Simulation summary

Ta₂O₅(111) (B-type pentoxide structure) covered by Ta(110) / r2SCAN+rVV10 with HSE06 band edges / electron barrier height: 0.48 eV; vs measured: Ta on Ta2O5: Schottky barrier for electrons = 1.5 eV (passive or anodic film on its parent metal, in electrolyte, internal photoemission)